When V6CoSe2 [P-62m] is calculated with AM05, the volume of the conventional unit cell is 118.3 Å³ and the number of atoms in the cell is 9.

When NiMo3Zr2 [R-3m, rhombohedral] is calculated with EAM (force field) (remark: doubtful: it relaxed to a cell whose proportions differ from the given one's by over 8%), the unit cell volume (hexagonal axes) is 310.7 Å³, the number of formula units Z is 3 and the volume per atom is 17.26 Å³.

We ran PET-OMat-S (machine-learned potential) on In3TeSeS [P3m1, trigonal] and found that its unit cell volume is 164.0 Å³, its number of atoms in the cell is 6 and its volume per atom is 27.33 Å³.

We ran EAM (force field) on Ni6Co5Fe [Immm, orthorhombic] and found that its volume of the unit cell (Z = 2) is 265.2 Å³.

We ran SCAN on Mo3CP2 [R32, rhombohedral] and found that its cell volume V (hexagonal axes) is 233.9 Å³ and its number of atoms in the cell is 18.

We ran DFT (PBEsol) on GaInCu2S4 [I-4, tetragonal] and found that its unit-cell volume is 311.7 Å³ and its number of formula units Z is 2.

When C36H26N8 [P-1, triclinic] is calculated with r²SCAN+rVV10, the volume of the unit cell is 660.1 Å³ and the number of formula units Z is 1.

When BiSnSc4N [Cmcm, orthorhombic] is calculated with r2SCAN meta-GGA, the unit cell volume is 580.4 Å³, the number of formula units Z is 4 and the volume per atom is 20.73 Å³.

When Al4NP2As [P-4m2, tetragonal] is calculated with LAK, the unit cell volume is 145.4 Å³ and the number of atoms in the cell is 8.

When BiLaNa2S4 [P2/m, monoclinic] is calculated with PET-OMat-S (machine-learned potential), the unit cell volume (8 atoms) is 201.0 Å³.

When cubic perovskite rubidium copper trifluoride is calculated with SevenNet-0 (machine-learned potential), the volume of the unit cell (Z = 1) is 70.83 Å³.

When FeYI [P4/nmm, tetragonal] is calculated with r²SCAN+rVV10, the cell volume V (6 atoms) is 156.6 Å³.